DFT results

Calculations on Sr7Bi3N2 in Cmmm with r2SCAN+rVV10 yield a 4d-projected local density of states at the Fermi level per eV per strontium atom of 0.20, a 6s-projected local density of states at the Fermi level per eV per bismuth atom of 0.045, a 6p-projected local density of states at the Fermi level per eV per bismuth atom of 1.14 and a 2p-projected local density of states at the Fermi level per eV per nitrogen atom of 0.42.
With DFT (PBEsol), we obtain for tetragonal CoFeMn$_{2}$P$_{4}$ in I-4 a near-Fermi-level density of states (DOS, window half-width ≈ 0.2 eV) of 0.810 states/eV per atom, a spin polarisation of the electronic states near the Fermi level of -35.12 % and a largest single-site spin moment (m$_{max}$) of 1.353 μB.